With r²SCAN, Reuss's bound at 300 K, we obtain for HgMgSi2As4 in I-4, tetragonal a Reuss bulk modulus at 300 K by r2SCAN of 65.0 GPa. With r²SCAN, Reuss's bound at 300 K, we obtain for SiOS in I-43m, cubic a Reuss bulk modulus at 300 K by r2SCAN of 11.6 GPa.